Calculated properties

InNi4Zr (F-43m, no. 216)
functional: r²SCAN
unit-cell volume: 323.0 Å³
number of atoms in the cell: 24